Sr2AlRhO6 (Fm-3m); DFT (PBEsol) (remark: the magnetic order is undecided); net moment per formula unit 0.00 μB